Calculations on AtCd4Cl7 (space group #1) with r²SCAN yield a volume of the unit cell of 402.9 Å³ and a number of atoms in the cell of 12.
With PET-OMat-S (machine-learned potential), we obtain for Pd6AuIn2 (space group C2/m) a volume of the unit cell (18 atoms) of 301.0 Å³.